Simulation summary

Q: What does DFT-LDA give for KO3Cl phase II?
A: The volume of the unit cell (hexagonal axes) is 215.1 Å³ and the number of formula units Z is 3.

Q: What does DFT-LDA give for CuSbN2 (space group I-42d)?
A: The volume of the unit cell is 205.7 Å³ and the number of formula units Z is 4.

Task: estimate the r²SCAN+rVV10 result for Rb2MgSnS4 (space group C2).
Answer: volume of the unit cell 485.9 Å³ and number of formula units Z 2

Q: What does r2SCAN meta-GGA give for Na2CdGeSeS3 (space group Cm, #8)?
A: The volume of the unit cell (16 atoms) is 354.6 Å³.

Q: What does r2SCAN meta-GGA give for Al3B2P3As2 (space group R3m)?
A: The volume of the unit cell (hexagonal axes, Z = 3) is 533.6 Å³.

Task: estimate the r2SCAN meta-GGA result for Li5NiCuSi2 (space group P3m1, #156).
Answer: volume of the unit cell (9 atoms) 123.1 Å³

Q: What does r2SCAN meta-GGA give for Lu7Y8VO16(O2)8 (space group Cm, #8)?
A: The volume of the unit cell (Z = 2) is 1182 Å³ and the volume per atom is 12.31 Å³.

Q: What does r2SCAN meta-GGA give for Mg4Cu (space group P4/nbm)?
A: The volume of the unit cell is 209.6 Å³ and the number of atoms in the cell is 10.

Task: estimate the r2SCAN meta-GGA result for KLiSnS2 (space group C2/m, #12).
Answer: volume of the unit cell 535.5 Å³ and number of formula units Z 4

Task: estimate the PET-OMAD-S (machine-learned potential) result for Mg5Pd4Pt (space group P4/mmm).
Answer: volume of the unit cell 154.8 Å³ and number of atoms in the cell 10

Task: estimate the RPBE result for HfWO5 (space group Pmn2_1, #31).
Answer: volume of the unit cell (Z = 2) 207.9 Å³ and volume per atom 14.85 Å³

Task: estimate the DFT (PBEsol) result for Pt2GeSi2 (space group P63/mmc).
Answer: volume of the unit cell (10 atoms) 163.8 Å³